Computed values

AuAl5Te8 (space group No. 111) | r²SCAN+rVV10 | Cv (T = 50 K) 143 J/(mol K) | Cv (T = 100 K) 228 J/(mol K) | Cv (T = 200 K) 302 J/(mol K) | Cv (T = 298 K) 326 J/(mol K) | Cv (T = 600 K) 343 J/(mol K) | Cv (T = 1000 K) 347 J/(mol K)
CrMnAs (space group No. 129) | DFT-r2SCAN | Cv (T = 50 K) 21.9 J/(mol K) | Cv (T = 100 K) 48.9 J/(mol K) | Cv (T = 200 K) 66.3 J/(mol K) | Cv (T = 298 K) 70.8 J/(mol K) | Cv (T = 600 K) 73.8 J/(mol K) | Cv (T = 1000 K) 74.4 J/(mol K)
BaHg2O2Cl2 (space group No. 127) | DFT-r2SCAN | Cv (T = 50 K) 72.1 J/(mol K) | Cv (T = 100 K) 112.7 J/(mol K) | Cv (T = 200 K) 144.2 J/(mol K) | Cv (T = 298 K) 158.2 J/(mol K) | Cv (T = 600 K) 170.1 J/(mol K) | Cv (T = 1000 K) 172.9 J/(mol K)
RbCoCl3 (space group No. 194) | r²SCAN+U+rVV10 | Cv (T = 50 K) 48.5 J/(mol K) | Cv (T = 100 K) 87.0 J/(mol K) | Cv (T = 200 K) 112.5 J/(mol K) | Cv (T = 298 K) 119.0 J/(mol K) | Cv (T = 600 K) 123.0 J/(mol K) | Cv (T = 1000 K) 124.0 J/(mol K)